First-principles data

According to DFT-r2SCAN, Li4SnSe4 [Pnma, no. 62] has an effective hole mass along the crystallographic c axis of 0.47 m₀, a hole effective mass along b of 2.0 m₀ and a m_h* (∥ a) of 2.3 m₀. At the r2SCAN+rVV10 level, Ba2BrCl3 [P-4m2] shows a valence-band hole effective mass within the ab plane of 1.1 m₀ and an effective hole mass along the crystallographic c axis of 20 m₀. According to DFT-r2SCAN, magnesium cobalt hydride [P4/nmm, no. 129] has a valence-band hole effective mass within the ab plane of 2.5 m₀ and an effective hole mass along the crystallographic c axis of 1.8 m₀. According to r2SCAN+rVV10, RbBaMnS4 [P2_1/m, no. 11] has a hole effective mass perpendicular to the bc plane of 1.0 m₀, a hole effective mass along b of 1.9 m₀ and an effective hole mass along the crystallographic c axis of 2.9 m₀. According to r2SCAN+U, MnCmGeO5 [P-1, no. 2] has a hole effective mass m_h* at 9° from [010] of 1.5 m₀, a m_h* (15° from a*) of 4.2 m₀ and a hole effective mass at 20° from [10−1] of 9.0 m₀. At the r2SCAN+rVV10 level, Rb3LaCl6 [R-3, no. 148] shows a valence-band hole effective mass within the ab plane of 12 m₀ and an effective hole mass along the crystallographic c axis of 17 m₀. According to r2SCAN+rVV10, CsCaCuBr4 [P2_1/m, no. 11] has a hole effective mass along b of 1.2 m₀ and a hole mass 3° off the a-axis of 9.7 m₀. At the r2SCAN+rVV10 level, HSCl7 [P-1, no. 2] shows a hole mass 2° off the a-axis of 1.9 m₀, a hole effective mass at 18° from [01−1] of 18 m₀ and a hole effective mass at 21° from [011] of 29 m₀. According to r2SCAN+rVV10, cadmium bromide [R-3m, no. 166] has a valence-band hole effective mass within the ab plane of 2.6 m₀ and an effective hole mass along the crystallographic c axis of 3.0 m₀. According to DFT-r2SCAN, CuHg2TeO6 [C2/m, no. 12] has a hole effective mass at 7° from the c axis of 1.4 m₀, a hole effective mass along b of 1.7 m₀ and a m_h* (7° from a*) of 15 m₀. According to DFT-r2SCAN, Ti3SnO7 [P2_1/m, no. 11] has a hole effective mass along b of 1.3 m₀ and a m_h* (∥ a) of 5.5 m₀. According to DFT-r2SCAN, Sr3LuIrO6 [R-3c, no. 167] has a valence-band hole effective mass within the ab plane of 4.4 m₀ and an effective hole mass along the crystallographic c axis of 1.0 m₀. According to r2SCAN+rVV10, Cs6H4S [Cmcm, no. 63] has a m_h* (∥ a) of 4.3 m₀, an effective hole mass along the crystallographic c axis of 19 m₀ and a hole effective mass along b of 26 m₀. According to r2SCAN+rVV10, K2PdBrCl3 [Amm2] has a m_h* (∥ a) of 1.5 m₀. At the r2SCAN+U level, BaCr(AsO4)2 [C2/m, no. 12] shows a m_h* (11° from a*) of 4.9 m₀, a hole effective mass along b of 7.3 m₀ and a hole effective mass at 11° from the c axis of 18 m₀. At the r2SCAN+rVV10 level, C10H18N2O2 [P-1] shows a hole effective mass at 19° from the c axis of 7.6 m₀.